Q: What does r²SCAN+rVV10 give for C7H11NO8Sr (space group P-1)?
A: The E_form is -0.94 eV/atom.

Q: What does PBEsol give for β-NbNO?
A: The E_form is -1.90 eV/atom.